Simulation summary

With SevenNet-l3i5 (machine-learned potential), we obtain for Nb5V3Au4 in P1 (remark: doubtful: it relaxed to a cell whose proportions differ from the given one's by over 8%) a volume of the unit cell of 204.2 Å³ and a number of formula units Z of 1.
Calculations on Ca1 P2 Sn1 Sr1 in #36 with AM05 yield a unit cell volume (Z = 4) of 528.3 Å³.
Calculations on Ru4 Ta1 Ti1 in #216 with DFT (PBE) yield a volume of the conventional unit cell (24 atoms) of 371.7 Å³.
With DFT-LDA, we obtain for rock-salt AlSb in Fm-3m a unit cell volume (Z = 4) of 182.5 Å³.
Calculations on In1 Ta1 V2 in #65 with r2SCAN meta-GGA yield a unit cell volume of 406.3 Å³ and a number of formula units Z of 6.
Calculations on Te2O3Cl2 in P-1 with HSE06+D3 yield a conventional cell volume (Z = 2) of 297.6 Å³.
Calculations on CuCoF4 in I4/mcm with r2SCAN+U yield a unit cell volume (Z = 4) of 253.2 Å³ and a volume per atom of 10.55 Å³.
Calculations on Cl3 Fe1 K1 in #62 with DFT (PBE) yield a unit cell volume of 494.4 Å³, a number of formula units Z of 4 and a volume per atom of 24.72 Å³.
With PET-OMat-S (machine-learned potential), we obtain for Co1 Fe2 Rh1 in #63 a volume of the conventional unit cell (16 atoms) of 201.6 Å³.
With vdW-DF-C09, we obtain for Cd2 S1 Se1 in #123 a cell volume of 85.08 Å³, a number of formula units Z of 1 and a volume per atom of 21.27 Å³.
With r2SCAN meta-GGA, we obtain for Ge1 Pt6 Rh1 in #107 a cell volume V (16 atoms) of 245.8 Å³ and a volume per atom of 15.36 Å³.
Calculations on Ge2 Hf3 Ir3 in #63 with DFT (PBE) yield a unit cell volume (Z = 4) of 570.6 Å³.
Calculations on orthorhombic KSCN with r2SCAN+rVV10 yield a conventional cell volume of 322.9 Å³ and a number of atoms in the cell of 16.
Calculations on ordered CsTa₀.₅Nb₀.₅O₃ in #12 with r2SCAN meta-GGA yield a unit-cell volume of 711.6 Å³ and a number of atoms in the cell of 40.
Calculations on Ag2 Bi1 In4 Sb1 Se4 in #21 with BEEF-vdW yield a cell volume (Z = 2) of 792.6 Å³.
With PET-OMat-S (machine-learned potential), we obtain for WMoRuCo5 in Amm2 a conventional cell volume of 192.4 Å³, a number of formula units Z of 2 and a volume per atom of 12.02 Å³.
Calculations on Au1 In3 in #194 with r2SCAN meta-GGA yield a cell volume V (Z = 2) of 213.5 Å³.
Calculations on wurtzite AlP in #186 with DFT (PBE) yield a unit cell volume (Z = 2) of 83.44 Å³.
With MACE-MPA-0 (machine-learned potential), we obtain for Sc5FeAg4 in P4/mmm a unit cell volume (10 atoms) of 193.1 Å³.
With DFT (PBE), we obtain for Cr3AgN in P-4m2 a conventional cell volume of 63.01 Å³, a number of atoms in the cell of 5 and a volume per atom of 12.60 Å³.
Calculations on B1 Cu1 Hg2 S4 in #82 with MACE-MPA-0+D3(BJ) (machine-learned potential) yield a volume of the unit cell of 302.2 Å³ and a number of atoms in the cell of 16.
Calculations on Hf1 Li1 Pd2 in #225 with BLYP yield a unit cell volume of 272.8 Å³ and a number of atoms in the cell of 16.
With PBE+D3(BJ), we obtain for S1 Se1 Ti1 in #186 a volume of the unit cell of 118.3 Å³ and a number of formula units Z of 2.
With DFT-LDA, we obtain for CdI2-type CaI2 in P-3m1 a unit-cell volume of 112.3 Å³ and a number of atoms in the cell of 3.
Calculations on C3 Nb1 Ta2 in #38 with r2SCAN meta-GGA yield a unit cell volume (12 atoms) of 138.4 Å³.
With r2SCAN meta-GGA, we obtain for ordered GaAs₀.₈Sb₀.₂ in #166 a unit cell volume (hexagonal axes) of 597.7 Å³ and a number of atoms in the cell of 30.
Calculations on YInO3 in Pna21 with r2SCAN meta-GGA yield a cell volume (Z = 4) of 260.1 Å³ and a volume per atom of 13.01 Å³.
With PET-OMAD-S (machine-learned potential), we obtain for CuPt-ordered GaAlAs₂ in #160 a volume of the conventional unit cell (hexagonal axes) of 274.0 Å³ and a number of formula units Z of 3.
With r2SCAN meta-GGA, we obtain for YRhCd2 in Cmcm a unit cell volume of 337.8 Å³ and a number of formula units Z of 4.
Calculations on KAcSnPbSe4 in I-4m2 with DFT (PBEsol) yield a volume of the conventional unit cell of 473.8 Å³, a number of atoms in the cell of 16 and a volume per atom of 29.61 Å³.
Calculations on delafossite CoPdO₂ in #166 with DFT (PBEsol) yield a volume of the unit cell (hexagonal axes, Z = 3) of 120.8 Å³.
Calculations on C1 Ru3 Zr1 in #221 with optB88-vdW yield a cell volume V (5 atoms) of 69.40 Å³ and a volume per atom of 13.88 Å³.